| crystal | space group | theory | calculated electronic band gap [eV] |
|---|---|---|---|
| RbKZnF4 | I4mm | HSE06 | 6.79 |
| hexagonal Sc-Mg-In compound ScMgIn | P-62m | r²SCAN | 0.00 |
| Ga3AlP4 | P3m1 | HSE06 | 2.20 |
| monoclinic Ga7Cd16BiAg8S32 | Cm | r2SCANh | 1.88 |